We ran DFT (PBE) on Li2(BF4)F (P-42m) and found that its bulk modulus K is 19 GPa.
When Al2GaN4Y (P-42m, tetragonal) is calculated with SevenNet-0+D3(BJ) (machine-learned potential), the bulk modulus K is 165 GPa.